compound; space group; functional; result
triclinic CaCrP₂O₇; P-1, No. 2; r2SCAN+U; "average Ca Bader charge 1.68 e; average Cr Bader charge 1.54 e; average P Bader charge 3.88 e; average O Bader charge -1.57 e"
Sr3Rh4As4; Pmmm; r2SCAN; volume 20.7 Å³/atom